Computed values

| crystal | space group | theory | remark | result |
|---|---|---|---|---|
| CaC2-type YC2 | - | DFT (PBEsol) | - | volume of the unit cell 80.77 Å³; number of atoms in the cell 6; volume per atom 13.46 Å³ |
| MgZnO2 | P-6m2, hexagonal | PBEsol+D3(BJ) | - | volume of the unit cell (4 atoms) 43.89 Å³ |
| AgVNO5 | C2, monoclinic | r²SCAN+U+rVV10 | - | volume of the unit cell (Z = 20) 1936 Å³; volume per atom 12.10 Å³ |
| LiMoO3 | P-1, triclinic | DFT (r2SCAN) | - | volume of the unit cell 105.9 Å³; number of atoms in the cell 10 |
| C7H9NO2S | P1, triclinic | PET-OMAD-S+D3(BJ) (machine-learned potential) | - | volume of the unit cell (40 atoms) 368.5 Å³ |
| NpBi | Fm-3m | DFT (PBE) | - | volume of the unit cell 265.3 Å³; number of atoms in the cell 8; volume per atom 33.16 Å³ |
| EuPd3B | Pm-3m, cubic | DFT (r2SCAN) | - | volume of the unit cell 81.60 Å³; number of atoms in the cell 5; volume per atom 16.32 Å³ |
| BaIr2B2 | Fddd, orthorhombic | DFT (r2SCAN) | - | volume of the unit cell 644.0 Å³; number of formula units Z 8 |
| Sr3W2O9 | R-3c, rhombohedral | r²SCAN+rVV10 | - | volume of the unit cell (hexagonal axes, 84 atoms) 1100 Å³ |
| Cs2HfF6 | Fm-3m, cubic | DFT (r2SCAN) | - | volume of the unit cell 782.3 Å³; number of atoms in the cell 36; volume per atom 21.73 Å³ |
| Hf6Ni7Ga16 | Fm-3m, cubic | DFT (r2SCAN) | - | volume of the unit cell 1704 Å³; number of formula units Z 4; volume per atom 14.69 Å³ |
| Y2AsN | P4/mmm, tetragonal | PET-OMat-S (machine-learned potential) | - | volume of the unit cell 80.26 Å³; number of formula units Z 1 |
| GaO | Imm2, orthorhombic | DFT (r2SCAN) | - | volume of the unit cell (8 atoms) 122.3 Å³ |
| CdSn3S4 | R-3m, rhombohedral | PET-MAD-S 1.6 (machine-learned potential) | - | volume of the unit cell (hexagonal axes) 564.5 Å³; number of formula units Z 3; volume per atom 23.52 Å³ |
| In6Ga6AsP2Sb9 | P1, triclinic | PET-MAD-S 1.6+D3(BJ) (machine-learned potential) | - | volume of the unit cell (24 atoms) 700.9 Å³ |
| In3GaP4 | I-42m, tetragonal | r²SCAN+D3(BJ)-ATM | - | volume of the unit cell 384.1 Å³; number of formula units Z 2; volume per atom 24.01 Å³ |
| Ag2ZnSnS2Te2 | Aem2 | MACE-MPA-0 (machine-learned potential) | - | volume of the unit cell (32 atoms) 903.6 Å³ |
| Zr2W4Al3C3 | C2/c, monoclinic | DFT (r2SCAN) | - | volume of the unit cell (Z = 4) 678.2 Å³; volume per atom 14.13 Å³ |
| Hf2NbCN2 | P-3m1, trigonal | DFT (r2SCAN) | - | volume of the unit cell 69.22 Å³; number of atoms in the cell 6; volume per atom 11.54 Å³ |
| Ti2Co4GaAl | I-4m2, tetragonal | DFT (r2SCAN) | doubtful | volume of the unit cell (32 atoms) 394.8 Å³ |
| Ti3O | R32 | DFT (PBEsol) | - | volume of the unit cell (hexagonal axes, Z = 12) 636.0 Å³; volume per atom 13.25 Å³ |
| Ta2PdTe6 | C2/m, monoclinic | r²SCAN+rVV10 | - | volume of the unit cell (Z = 2) 495.4 Å³ |
| La3Zr3Pd8 | R3, rhombohedral | PET-OMAD-S (machine-learned potential) | - | volume of the unit cell (hexagonal axes) 845.4 Å³; number of formula units Z 3 |
| CuNiPt6 | I4/mmm | EAM (force field) | - | volume of the unit cell (16 atoms) 222.4 Å³; volume per atom 13.90 Å³ |
| TaPt | P4/mmm, tetragonal | r²SCAN+rVV10 | - | volume of the unit cell 31.93 Å³; number of atoms in the cell 2 |
| In2Ga3P5 | Imm2, orthorhombic | hybrid DFT (HSE06) | - | volume of the unit cell 447.9 Å³; number of formula units Z 2 |
| Cu2MnGeTe4 | I-4 | DFT (r2SCAN) | - | volume of the unit cell (Z = 2) 446.1 Å³; volume per atom 27.88 Å³ |
| Zr3Bi2Sn | Cmcm, orthorhombic | PET-OMAD-S (machine-learned potential) | - | volume of the unit cell 578.8 Å³; number of formula units Z 4 |
| MgAl4Sb5 | I-4, tetragonal | DFT (r2SCAN) | - | volume of the unit cell 605.8 Å³; number of formula units Z 2 |
| WIr3Si4 | C2/m, monoclinic | DFT (r2SCAN) | - | volume of the unit cell 2269 Å³; number of formula units Z 20; volume per atom 14.18 Å³ |
| Ba3SrIn2Ta2O12 | I4mm, tetragonal | MACE-MPA-0 (machine-learned potential) | - | volume of the unit cell 590.1 Å³; number of formula units Z 2 |
| Ho3Ir | Pnma, orthorhombic | DFT (r2SCAN) | - | volume of the unit cell 415.7 Å³; number of atoms in the cell 16; volume per atom 25.98 Å³ |